Simulation summary

orthorhombic Ca₃Pt₂Ag (Cmmm) by r²SCAN => silver electric field gradient (Vzz) -1.19 ×10²¹ V/m²
rhombohedral Ba₂CaNi₃F₁₂ (R3̄m) by r²SCAN+U => barium electric field gradient (Vzz) -1.66 ×10²¹ V/m², ηQ(Ba) 0.01, absolute value of the nuclear quadrupole coupling constant of barium 9.47 MHz, highest nuclear quadrupole resonance frequency of barium 4.74 MHz, calcium electric field gradient (Vzz) 4.27 ×10²¹ V/m², ηQ(Ca) 0.00
tetragonal SrMgBiF (P4/nmm) by r²SCAN+rVV10 => fluorine electric field gradient (Vzz) -1.70 ×10²¹ V/m², ηQ(F) 0.00
trigonal Ti₆Sn₂C (P3̄m1) by r²SCAN => titanium electric field gradient (Vzz) -5.43 ×10²¹ V/m², ηQ(Ti) 0.82, absolute value of the nuclear quadrupole coupling constant of titanium 32.4 MHz, highest nuclear quadrupole resonance frequency of titanium 6.45 MHz, tin electric field gradient (Vzz) 0.58 ×10²¹ V/m², ηQ(Sn) 0.00
hexagonal LiTa₃B₈ (P6/mmm) by r²SCAN => lithium electric field gradient (Vzz) 0.00 ×10²¹ V/m²
cubic Zn₁₂Al₁₇ (I4̄3m) by r²SCAN => zinc electric field gradient (Vzz) 0.83 ×10²¹ V/m², ηQ(Zn) 0.38, absolute value of the nuclear quadrupole coupling constant of zinc 2.46 MHz, highest nuclear quadrupole resonance frequency of zinc 0.719 MHz
orthorhombic V₂CrRh₅ (Pbam) by r²SCAN => vanadium electric field gradient (Vzz) -0.77 ×10²¹ V/m², ηQ(V) 0.09, absolute value of the nuclear quadrupole coupling constant of vanadium 0.973 MHz, highest nuclear quadrupole resonance frequency of vanadium 0.208 MHz, chromium electric field gradient (Vzz) 1.75 ×10²¹ V/m², ηQ(Cr) 0.74
monoclinic Sc₂AlSi₂ (C2/m) by r²SCAN => aluminum electric field gradient (Vzz) 0.94 ×10²¹ V/m², ηQ(Al) 0.72, absolute value of the nuclear quadrupole coupling constant of aluminum 3.32 MHz, highest nuclear quadrupole resonance frequency of aluminum 0.920 MHz
rhombohedral Cs₃Rb₅H₈ (R3̄m) by r²SCAN+rVV10 => cesium electric field gradient (Vzz) -3.11 ×10²¹ V/m², ηQ(Cs) 0.97, absolute value of the nuclear quadrupole coupling constant of cesium 0.258 MHz, highest nuclear quadrupole resonance frequency of cesium 0.050 MHz
tetragonal Rb₂PbCl₂F₄ (I4/mmm) by r²SCAN+rVV10 => chlorine electric field gradient (Vzz) 17.5 ×10²¹ V/m², ηQ(Cl) 0.00, absolute value of the nuclear quadrupole coupling constant of chlorine 34.5 MHz, highest nuclear quadrupole resonance frequency of chlorine 17.3 MHz, fluorine electric field gradient (Vzz) 12.7 ×10²¹ V/m², ηQ(F) 0.03
tetragonal VFe₂Pt (P4/mmm) by r²SCAN => vanadium electric field gradient (Vzz) 1.34 ×10²¹ V/m², ηQ(V) 0.00, absolute value of the nuclear quadrupole coupling constant of vanadium 1.68 MHz, highest nuclear quadrupole resonance frequency of vanadium 0.360 MHz, iron electric field gradient (Vzz) 1.78 ×10²¹ V/m², ηQ(Fe) 0.32
hexagonal HfTiBiAs (P6̄m2) by r²SCAN => hafnium electric field gradient (Vzz) -3.23 ×10²¹ V/m², ηQ(Hf) 0.00, absolute value of the nuclear quadrupole coupling constant of hafnium 264 MHz, highest nuclear quadrupole resonance frequency of hafnium 56.5 MHz, titanium electric field gradient (Vzz) -1.16 ×10²¹ V/m², ηQ(Ti) 0.00
NiRhO2 (R-3m) by r²SCAN+U => oxygen electric field gradient (Vzz) 2.81 ×10²¹ V/m², ηQ(O) 0.00, absolute value of the nuclear quadrupole coupling constant of oxygen 1.74 MHz, highest nuclear quadrupole resonance frequency of oxygen 0.521 MHz
trigonal Sr₃Ga₂TaO₉ (P3̄m1) by r²SCAN => gallium electric field gradient (Vzz) -0.25 ×10²¹ V/m², ηQ(Ga) 0.00, absolute value of the nuclear quadrupole coupling constant of gallium 1.05 MHz, highest nuclear quadrupole resonance frequency of gallium 0.523 MHz, tantalum electric field gradient (Vzz) -1.33 ×10²¹ V/m², ηQ(Ta) 0.00
monoclinic Li₄NiWO₆ (C2) by r²SCAN+U => nickel electric field gradient (Vzz) -0.70 ×10²¹ V/m², ηQ(Ni) 0.98, absolute value of the nuclear quadrupole coupling constant of nickel 2.73 MHz, highest nuclear quadrupole resonance frequency of nickel 1.57 MHz, tungsten electric field gradient (Vzz) -5.53 ×10²¹ V/m², ηQ(W) 0.26
tetragonal Cu₂AgAu₃ (P4/mmm) by r²SCAN => copper electric field gradient (Vzz) -0.82 ×10²¹ V/m², ηQ(Cu) 0.00, absolute value of the nuclear quadrupole coupling constant of copper 4.34 MHz, highest nuclear quadrupole resonance frequency of copper 2.17 MHz, silver electric field gradient (Vzz) -2.18 ×10²¹ V/m², ηQ(Ag) 0.00